{"formula": "Cu₄SnAs₁₀", "sg": "R3m, No. 160", "xc": "DFT (LDA)", "unit cell volume (hexagonal axes, Z = 3) [Å³]": 925.1}
{"formula": "Cu6Pd2Sn3", "sg": "C2/m", "xc": "PET-OMat-S (machine-learned potential)", "cell volume [Å³]": 337.1, "number of formula units Z": 2, "volume per atom [Å³]": 15.32}
{"formula": "YZnGe", "sg": "P63/mmc", "xc": "DFT-r2SCAN", "cell volume V (Z = 4) [Å³]": 241.4}
{"formula": "HfV2InC", "sg": "P4/mmm", "xc": "DFT-HSE06", "cell volume (5 atoms) [Å³]": 73.91}
{"formula": "VCo₂Pt", "sg": "P4/mmm, No. 123", "xc": "DFT-r2SCAN", "volume of the conventional unit cell [Å³]": 49.68, "number of atoms in the cell": 4}
{"formula": "Nb3Ir", "sg": "Pm-3n", "xc": "r2SCAN+D4", "volume of the conventional unit cell (8 atoms) [Å³]": 135.7}
{"formula": "potassium yttrium tetrafluoride", "sg": "R3̄m, No. 166", "xc": "DFT-PBE", "unit-cell volume (hexagonal axes) [Å³]": 296.5, "number of formula units Z": 3, "volume per atom [Å³]": 16.47}
{"formula": "Mn₃Co₄Ni", "sg": "Amm2, No. 38", "xc": "MEAM (force field)", "volume of the unit cell (Z = 2) [Å³]": 181.8, "volume per atom [Å³]": 11.36}